Computed values

1. Pd₄Ce₂LaGe₂Si₂ [Immm, #71]: DFT (r2SCAN) electric field gradient Vzz at La 2.28 ×10²¹ V/m², asymmetry parameter η of the La EFG tensor 0.43, La NQCC (absolute value) 11.3 MHz, highest La NQR frequency 2.38 MHz, electric field gradient Vzz at Ge 7.39 ×10²¹ V/m², asymmetry parameter η of the Ge EFG tensor 0.18
2. PtRb₂Cs₂O₄ [C2/m, #12]: DFT (r2SCAN) Bader volume averaged over Cs sites 33.8 Å³, Bader volume averaged over Rb sites 25.8 Å³, Bader volume averaged over Pt sites 20.2 Å³, Bader volume averaged over O sites 16.2 Å³
3. Co₂TbGe₂ [I4/mmm, #139]: DFT (r2SCAN) total magnetization excluding 4f moments 0.00 μB per formula unit
4. CrTiTaO6 [P-31c]: r²SCAN+U Cr spin moment magnitude (with SOC) 2.49 μB
5. Ni₄PdCoPt₂Si₄ [Amm2, #38]: hybrid DFT (HSE06) ΔHf -0.64 eV/atom
6. AuTi₁₀Sb₅ [I422, #97]: DFT (r2SCAN) Fermi-level density of states 0.64 per eV per atom
7. GaRhVLi [F4̄3m, #216]: DFT (r2SCAN) ΔHf -0.49 eV/atom
8. BiCu3O2(SeO3)2I [Pmmn]: r²SCAN+U+rVV10 Se 4p orbital occupancy per atom 2.1, selenium 4p band centre (filled states only, valence band top at zero) -5.91 eV, I 5p orbital occupancy per atom 5.6, iodine 5p band centre (filled states only, valence band top at zero) -0.90 eV, O 2p orbital occupancy per atom 4.9, oxygen 2p band centre (filled states only, valence band top at zero) -3.93 eV
9. Sr₃GeO [Pnma, #62], self-localized electron: r²SCAN+rVV10 (remark: no self-trapped carrier was found) trapping energy 0.00 eV
10. strontium metaantimonate (101̄2)/silicon(100) junction: r²SCAN+rVV10 interface separation energy 2.34 J/m2, shortest nearest-neighbor distance across the interface 1.64 Å, interface dipole potential step ΔV -0.211 eV
11. ScNaGe₂O₆ pyroxene: DFT (r2SCAN) m*_DOS (electrons) 0.49 mₑ, CB effective density of states at 300 K 8.7e+18 per cm³, energy separation to the next conduction band 1.32 eV, hole mass 4.5 mₑ, density of states effective mass of holes 4.6 mₑ, Nv at 300 K 2.5e+20 per cm³
12. Pt₃Rh₂Co [P2₁/m, #11]: DFT (r2SCAN) plasma energy ħω_p 4.87 eV, root-mean-square Fermi velocity 3.68 ×10⁵ m/s, figure of merit ρ0λ 8.93 ×10⁻¹⁶ Ω m², minimum plasma frequency 4.47 eV, maximum Drude plasma frequency 5.31 eV, electrical resistivity times electron mean free path (ρ·λ) for transport along the best axis 7.47 ×10⁻¹⁶ Ω m²
13. CuSc2InS4 [Cmcm]: r²SCAN with spin–orbit coupling valence-band spin splitting Δv 0.00 meV, linear-in-k valence-band spin-splitting parameter 0.00 eV Å, conduction band spin-splitting energy 0.00 meV, spin-splitting strength α in the conduction band 0.00 eV Å
14. Rb₃NpP₂O₈ [P3̄m1, #164]: r²SCAN+U mean atomic volume 17.2 Å^3/atom
15. Al₃YO₆ [R3, #146], uniaxial strain ε = +1.5% along [0001]: SCAN+rVV10 calculated band-gap energy 5.92 eV
16. WNi2Rh3 [Cmmm]: r²SCAN with spin–orbit coupling orbital moment per Ni atom (M ∥ c) 0.042 μB, orbital contribution to the Ni magnetic moment with spins oriented along the a axis 0.037 μB